Calculated properties

- LiCu2VS3Se (space group Cm): r²SCAN+SOC mixing energy relative to Cu3VS3Se and Li3VS3Se in the R3m structure -4.363 meV/atom